Computed values

Q: What does r2SCAN+rVV10 give for orthorhombic calcium fluoride?
A: The r2SCAN+rVV10 work of adhesion W_ad with Ag(111) is 0.50 J m-2.